DFT results

dolomite-type SrSn(BO3)2 in R-3, electrons | HSE06 with spin–orbit coupling | Seebeck coefficient at 900 K (doping 1e+18 per cm³): -593 μV/K | Seebeck coefficient at 900 K (doping 1e+19 per cm³): -396 μV/K | Seebeck coefficient at 900 K (doping 1e+20 per cm³): -209 μV/K | Seebeck coefficient at 900 K (doping 1e+21 per cm³): -76 μV/K
V4CrRu3 intermetallic in Pmmm | r²SCAN | interband ε2 (0.5 eV): 62 | interband ε2 (0.75 eV): 41 | interband ε2 (1 eV): 30 | interband ε2 (1.25 eV): 30 | interband ε2 (1.5 eV): 29 | interband ε2 (2 eV): 37
VCoSi (vanadium cobalt silicide) in Pnma, (210) surface, top layer Si, then V | r²SCAN | outer atoms move out from slab middle (Si): 0.12 Å
ZnGa2GeN4 in Pmc21 | DD-r2SCANH with spin-orbit coupling | excess of the least direct gap over the band gap by DD-r2SCANH: 0.00 eV